When the yttrium niobium oxide Y₅Nb₂O₁₂ [C2/m, no. 12] is calculated with PBEsol+DMFT, the largest paramagnetic-state d-shell local moment at long times is 0.095 μ_B, the highest instantaneous on-site magnetic moment of the d electrons is 1.413 μ_B and the quasiparticle mass renormalization is 1.178.
We ran PBEsol+DMFT on the hafnium tantalum niobium carbide HfTa₂NbC₄ [Pmm2, no. 25] and found that its largest paramagnetic-state d-shell local moment at long times is 0.075 μ_B, its highest instantaneous on-site magnetic moment of the d electrons is 1.655 μ_B and its quasiparticle mass renormalization is 1.020.
When A15 V3Ir [Pm-3n] is calculated with PBEsol+DMFT, the largest paramagnetic-state d-shell local moment at long times is 0.121 μ_B, the highest instantaneous on-site magnetic moment of the d electrons is 1.852 μ_B and the quasiparticle mass renormalization is 1.226.
We ran PBEsol+DMFT on LiLa2FeO6 [R-3] (remark: not the ground state) and found that its largest paramagnetic-state d-shell local moment at long times is 2.843 μ_B and its highest instantaneous on-site magnetic moment of the d electrons is 3.108 μ_B.
We ran PBEsol+DMFT on intermetallic Co₇In [Fm3̄m, no. 225] and found that its largest paramagnetic-state d-shell local moment at long times is 0.823 μ_B, its highest instantaneous on-site magnetic moment of the d electrons is 1.667 μ_B and its quasiparticle mass renormalization is 2.298.
When β-molybdenum disilicide [P6₂22, no. 180] (-0.8% biaxial strain in the (10-10) plane) is calculated with PBEsol+DMFT, the largest paramagnetic-state d-shell local moment at long times is 0.000 μ_B and the highest instantaneous on-site magnetic moment of the d electrons is 1.671 μ_B.
We ran PBEsol+DMFT on the platinum palladium selenide PtPdSe₄ [C2/m, no. 12] and found that its largest paramagnetic-state d-shell local moment at long times is 0.057 μ_B, its highest instantaneous on-site magnetic moment of the d electrons is 0.953 μ_B and its quasiparticle mass renormalization is 1.028.
We ran PBEsol+DMFT on intermetallic Pt₇Ni [Fm3̄m, no. 225] (-1% biaxial strain in the (001) plane) and found that its largest paramagnetic-state d-shell local moment at long times is 0.790 μ_B and its highest instantaneous on-site magnetic moment of the d electrons is 1.054 μ_B.
We ran PBEsol+DMFT on PbTiS₂Se₂ [P3m1, no. 156] (on the lattice of SnTiS2Se2) and found that its largest paramagnetic-state d-shell local moment at long times is 0.068 μ_B, its highest instantaneous on-site magnetic moment of the d electrons is 1.438 μ_B and its quasiparticle mass renormalization is 1.007.
When Fe2CoMn3 [P2/m] is calculated with PBEsol+DMFT (remark: not the ground state), the largest paramagnetic-state d-shell local moment at long times is 0.860 μ_B, the highest instantaneous on-site magnetic moment of the d electrons is 2.204 μ_B and the quasiparticle mass renormalization is 1.852.
We ran PBEsol+DMFT on the hafnium titanium iodide HfTiI₆ [P3̄1m, no. 162] and found that its largest paramagnetic-state d-shell local moment at long times is 1.706 μ_B and its highest instantaneous on-site magnetic moment of the d electrons is 2.018 μ_B.
When the iron cobalt silicide Fe₂Co₂Si [R3̄m, no. 166] is calculated with PBEsol+DMFT, the largest paramagnetic-state d-shell local moment at long times is 1.948 μ_B and the highest instantaneous on-site magnetic moment of the d electrons is 2.376 μ_B.
When intermetallic Co₂Pt₂Cu₃ [R3m, no. 160] is calculated with PBEsol+DMFT, the largest paramagnetic-state d-shell local moment at long times is 1.584 μ_B and the highest instantaneous on-site magnetic moment of the d electrons is 1.862 μ_B.
When intermetallic CoPtMn₂ [I4̄m2, no. 119] is calculated with PBEsol+DMFT, the largest paramagnetic-state d-shell local moment at long times is 3.717 μ_B and the highest instantaneous on-site magnetic moment of the d electrons is 3.849 μ_B.
When the neutral Ag vacancy in silver copper chloride AgCu₂Cl₄ [P4̄2m, no. 111] (28-atom cell) is calculated with PBEsol+DMFT, the largest paramagnetic-state d-shell local moment at long times is 0.005 μ_B and the highest instantaneous on-site magnetic moment of the d electrons is 0.148 μ_B.
When intermetallic NbZnCd₂ [P4/mmm, no. 123] is calculated with PBEsol+DMFT, the largest paramagnetic-state d-shell local moment at long times is 0.202 μ_B, the highest instantaneous on-site magnetic moment of the d electrons is 1.827 μ_B and the quasiparticle mass renormalization is 1.181.
We ran PBEsol+DMFT on the (110) surface of HfZrRuCo [F-43m] (4.5 Å film) and found that its largest paramagnetic-state d-shell local moment at long times is 0.197 μ_B, its highest instantaneous on-site magnetic moment of the d electrons is 1.482 μ_B and its quasiparticle mass renormalization is 1.184.
When Rb3RhF6 [P-1] is calculated with PBEsol+DMFT, the largest paramagnetic-state d-shell local moment at long times is 0.023 μ_B and the highest instantaneous on-site magnetic moment of the d electrons is 0.790 μ_B.
We ran PBEsol+DMFT on intermetallic TiW₂Al₅ [P4/mmm, no. 123] and found that its largest paramagnetic-state d-shell local moment at long times is 0.159 μ_B, its highest instantaneous on-site magnetic moment of the d electrons is 1.581 μ_B and its quasiparticle mass renormalization is 1.058.
When the cobalt zinc germanide Co₂ZnGe [Cmmm, no. 65] is calculated with PBEsol+DMFT, the largest paramagnetic-state d-shell local moment at long times is 0.195 μ_B, the highest instantaneous on-site magnetic moment of the d electrons is 1.346 μ_B and the quasiparticle mass renormalization is 1.481.
We ran PBEsol+DMFT on Chevrel-phase Mo₆AgSe₈ and found that its largest paramagnetic-state d-shell local moment at long times is 0.156 μ_B, its highest instantaneous on-site magnetic moment of the d electrons is 1.735 μ_B and its quasiparticle mass renormalization is 1.115.
We ran PBEsol+DMFT on Ba2TaNbO6 [Fm-3m] and found that its largest paramagnetic-state d-shell local moment at long times is 0.387 μ_B, its highest instantaneous on-site magnetic moment of the d electrons is 1.583 μ_B and its quasiparticle mass renormalization is 1.291.
We ran PBEsol+DMFT on intermetallic Hf₃Co₄Ga [P4/mmm, no. 123] and found that its largest paramagnetic-state d-shell local moment at long times is 0.332 μ_B, its highest instantaneous on-site magnetic moment of the d electrons is 1.449 μ_B and its quasiparticle mass renormalization is 1.517.
When B1 niobium carbide is calculated with PBEsol+DMFT, the largest paramagnetic-state d-shell local moment at long times is 0.047 μ_B, the highest instantaneous on-site magnetic moment of the d electrons is 1.654 μ_B and the quasiparticle mass renormalization is 1.056.
When intermetallic MnTiMoCo [P4mm, no. 99] is calculated with PBEsol+DMFT, the largest paramagnetic-state d-shell local moment at long times is 1.566 μ_B, the highest instantaneous on-site magnetic moment of the d electrons is 2.454 μ_B and the quasiparticle mass renormalization is 2.683.
We ran PBEsol+DMFT on intermetallic NiIr₃Ga₄ [Im3̄m, no. 229] and found that its largest paramagnetic-state d-shell local moment at long times is 0.103 μ_B, its highest instantaneous on-site magnetic moment of the d electrons is 0.973 μ_B and its quasiparticle mass renormalization is 1.084.
When CuCoTiSe4 [Imma] is calculated with PBEsol+DMFT, the largest paramagnetic-state d-shell local moment at long times is 0.166 μ_B, the highest instantaneous on-site magnetic moment of the d electrons is 1.462 μ_B and the quasiparticle mass renormalization is 1.239.
We ran PBEsol+DMFT on intermetallic VAu [P4/mmm, no. 123] (+3% uniaxial strain along [001]) and found that its largest paramagnetic-state d-shell local moment at long times is 0.975 μ_B, its highest instantaneous on-site magnetic moment of the d electrons is 2.214 μ_B and its quasiparticle mass renormalization is 1.899.
When Hf on the Al site in monoclinic aluminum niobate [C2/m, no. 12] (1 in 6) is calculated with PBEsol+DMFT, the largest paramagnetic-state d-shell local moment at long times is 0.743 μ_B and the highest instantaneous on-site magnetic moment of the d electrons is 1.510 μ_B.
We ran PBEsol+DMFT on RuMoS₄Cl [P4/nmm, no. 129] and found that its largest paramagnetic-state d-shell local moment at long times is 0.250 μ_B, its highest instantaneous on-site magnetic moment of the d electrons is 1.751 μ_B and its quasiparticle mass renormalization is 1.151.
We ran PBEsol+DMFT on intermetallic NbMn₄In [F4̄3m, no. 216] and found that its largest paramagnetic-state d-shell local moment at long times is 2.986 μ_B and its highest instantaneous on-site magnetic moment of the d electrons is 3.333 μ_B.
When intermetallic Co₄Pd₃ [I4/mmm, no. 139] is calculated with PBEsol+DMFT, the largest paramagnetic-state d-shell local moment at long times is 1.310 μ_B, the highest instantaneous on-site magnetic moment of the d electrons is 1.790 μ_B and the quasiparticle mass renormalization is 3.335.